Computed values

Task: estimate the r²SCAN+rVV10 and r²SCAN result for MgAg2GeSe4 (I-4) (remark: signs depend on the cell's orientation).
Answer: piezoelectric tensor component e14 0.43 C/m2, piezoelectric tensor component e15 -0.06 C/m2, piezoelectric tensor component e31 -0.03 C/m2 and piezoelectric tensor component e36 0.12 C/m2

Task: estimate the r²SCAN+rVV10 and HSE06 result for AlGaMnSe4 (I-4) (remark: signs depend on the cell's orientation).
Answer: piezoelectric tensor component e14 0.08 C/m2, piezoelectric tensor component e15 -0.01 C/m2, piezoelectric tensor component e31 -0.03 C/m2 and piezoelectric tensor component e36 0.15 C/m2

Task: estimate the r²SCAN+U and HSE06 result for SnMn2NiO6 (P1) (remark: signs depend on the cell's orientation).
Answer: piezoelectric tensor component e11 -0.03 C/m2, piezoelectric tensor component e12 -0.13 C/m2, piezoelectric tensor component e13 0.02 C/m2, piezoelectric tensor component e14 0.17 C/m2, piezoelectric tensor component e15 -0.01 C/m2 and piezoelectric tensor component e16 -0.15 C/m2

Task: estimate the r²SCAN+rVV10 and r²SCAN result for C4H6FN3Zn (I-42d) (remark: signs depend on the cell's orientation).
Answer: piezoelectric tensor component e14 0.00 C/m2 and piezoelectric tensor component e36 -0.05 C/m2

Q: What does r²SCAN+rVV10 and r²SCAN give for CdMg2Te3 (Cc) (remark: signs depend on the cell's orientation)?
A: The piezoelectric tensor component e31 is 0.08 C/m2, the piezoelectric tensor component e32 is 0.07 C/m2, the piezoelectric tensor component e33 is -0.15 C/m2 and the piezoelectric tensor component e35 is 0.00 C/m2.

Task: estimate the r²SCAN+rVV10 and r²SCAN result for AlYSr2Te5 (Cmc21) (remark: signs depend on the cell's orientation).
Answer: piezoelectric tensor component e15 0.09 C/m2, piezoelectric tensor component e24 0.01 C/m2, piezoelectric tensor component e31 0.10 C/m2, piezoelectric tensor component e32 0.24 C/m2 and piezoelectric tensor component e33 -0.05 C/m2

Q: What does r²SCAN+rVV10 and r²SCAN give for Ga2ZnTe3S (P1) (remark: signs depend on the cell's orientation)?
A: The piezoelectric tensor component e21 is -0.03 C/m2, the piezoelectric tensor component e22 is 0.06 C/m2, the piezoelectric tensor component e23 is 0.00 C/m2, the piezoelectric tensor component e24 is -0.01 C/m2, the piezoelectric tensor component e25 is -0.04 C/m2 and the piezoelectric tensor component e26 is -0.02 C/m2.

Q: What does r²SCAN give for SrB2Se4 (Cc) (remark: signs depend on the cell's orientation)?
A: The piezoelectric tensor component e11 is -0.16 C/m2, the piezoelectric tensor component e12 is -0.24 C/m2, the piezoelectric tensor component e13 is -0.41 C/m2, the piezoelectric tensor component e15 is 0.32 C/m2, the piezoelectric tensor component e24 is -0.02 C/m2 and the piezoelectric tensor component e26 is -0.41 C/m2.

Task: estimate the r²SCAN result for Ga2Se2S (Cc) (remark: signs depend on the cell's orientation).
Answer: piezoelectric tensor component e31 -0.08 C/m2, piezoelectric tensor component e32 -0.12 C/m2, piezoelectric tensor component e33 0.19 C/m2 and piezoelectric tensor component e35 -0.03 C/m2